{"compound": "Co11Si5", "space_group": "Pm-3m", "method": "HSE06 hybrid DFT", "unit cell volume (Z = 1) [Å³]": 173.2}
{"compound": "Cs2OsZnC6N6", "space_group": "Fm-3m", "method": "DFT-LDA", "conventional cell volume [Å³]": 1143, "number of formula units Z": 4}
{"compound": "TiOBr", "space_group": "Pmmn", "method": "r2SCAN+U+rVV10", "conventional cell volume [Å³]": 113.2, "number of atoms in the cell": 6, "volume per atom [Å³]": 18.86}
{"compound": "W4Ir2PtAg", "space_group": "Pmm2", "method": "DFT (PBEsol)", "cell volume [Å³]": 120.2, "number of formula units Z": 1}
{"compound": "Na2CaPbCl6", "space_group": "R3", "method": "r2SCAN+rVV10", "unit cell volume (hexagonal axes) [Å³]": 803.4, "number of formula units Z": 3}
{"compound": "HfZrSnO6", "space_group": "P3m1", "method": "SevenNet-0 (machine-learned potential)", "volume of the unit cell (Z = 1) [Å³]": 101.8}
{"compound": "SrCaHfMnO6", "space_group": "Pmmm", "method": "DFT (PBEsol)", "unit cell volume [Å³]": 120.1, "number of formula units Z": 1}
{"compound": "Pd2CuAl", "space_group": "Cmmm", "method": "PET-OMat-S (machine-learned potential)", "cell volume V (8 atoms) [Å³]": 111.8, "volume per atom [Å³]": 13.98}
{"compound": "Ba2Pb3SnS6", "space_group": "C2", "method": "PET-MAD-S 1.6 (machine-learned potential)", "cell volume [Å³]": 694.3, "number of atoms in the cell": 24, "volume per atom [Å³]": 28.93}
{"compound": "Li2Ba2Ir2O9", "space_group": "P-3m1", "method": "r2SCAN meta-GGA", "conventional cell volume (15 atoms) [Å³]": 199.0, "volume per atom [Å³]": 13.27}
{"compound": "ZrPdAgZn", "space_group": "F-43m", "method": "r2SCAN meta-GGA", "unit cell volume (16 atoms) [Å³]": 271.5, "volume per atom [Å³]": 16.97}
{"compound": "KNa2", "space_group": "P63/mmc", "method": "DFT (PBEsol)", "cell volume (12 atoms) [Å³]": 560.8}
{"compound": "Zn2GeSiP4", "space_group": "I-4", "method": "r2SCAN meta-GGA", "cell volume [Å³]": 310.4, "number of atoms in the cell": 16}
{"compound": "Ca2SnTe3", "space_group": "Immm", "method": "vdW-DF2", "conventional cell volume [Å³]": 427.4, "number of atoms in the cell": 12}
{"compound": "KSbO2", "space_group": "C2/c", "method": "HSE06 hybrid DFT", "unit cell volume (16 atoms) [Å³]": 312.8}
{"compound": "BaPd3Ge", "space_group": "Imma", "method": "HSE06 hybrid DFT", "unit cell volume (20 atoms) [Å³]": 438.2, "volume per atom [Å³]": 21.91}
{"compound": "Hf4CN", "space_group": "I4_1md", "method": "r2SCAN meta-GGA", "cell volume (24 atoms) [Å³]": 379.7}
{"compound": "Sr2Fe3O5", "space_group": "Cmmm", "method": "r2SCAN+rVV10", "unit cell volume [Å³]": 270.4, "number of atoms in the cell": 20}
{"compound": "Rb3TmY2O6", "space_group": "C2/m", "method": "r2SCAN meta-GGA", "cell volume V (Z = 2) [Å³]": 404.2, "volume per atom [Å³]": 16.84}
{"compound": "EuHfO2S", "space_group": "P4/mmm", "method": "MACE-MPA-0 (machine-learned potential)", "unit-cell volume [Å³]": 86.55, "number of formula units Z": 1}
{"compound": "LaCoIn4", "space_group": "Cmcm", "method": "r2SCAN meta-GGA", "unit cell volume [Å³]": 549.9, "number of atoms in the cell": 24, "volume per atom [Å³]": 22.91}
{"compound": "SrCaSb", "space_group": "I4/mmm", "method": "r2SCAN meta-GGA", "volume of the conventional unit cell [Å³]": 415.1, "number of formula units Z": 4}
{"compound": "Si3As4", "space_group": "P6_3/m", "method": "PBE0", "cell volume V (Z = 2) [Å³]": 341.3}
{"compound": "TiMo3S2Te6", "space_group": "P3m1", "method": "rev-vdW-DF2", "unit cell volume (Z = 1) [Å³]": 282.0}